DFT results

| formula | symmetry | system | functional | remark | result |
|---|---|---|---|---|---|
| Zr2TaNbGe2 | Immm | +3% biaxial strain in the (001) plane, other dimensions held | GGA-PBEsol | - | lowest zone-centre optic mode frequency (negative when imaginary) 105.8 cm⁻¹ |
| tetragonal PdAgO2 | I4_122 | - | r²SCAN | - | heat of formation -0.37 eV per atom |
| melt-quenched amorphous GeO2 | - | substitutional Mn on the Ge site, site-averaged | HSE06 | this method failed its lab check; a learned potential made the glass | effective Hubbard U in charge state 0 1.25 eV; effective Hubbard U in charge state -1 1.90 eV |
| Cd2InBi5 | Cm | gap: HSE06 | an index that was given by hand | with an index that was given by hand | best focus (BF) difference between two pitches on the photomask 7.5 nm; thickness needed to block 193 nm light to OD 3 56 nm; image contrast of the mask's dense lines 94.9 %; thin-film refractive index (n) at λ = 193 nm 1.60; film extinction coefficient at 193 nm 1.93 |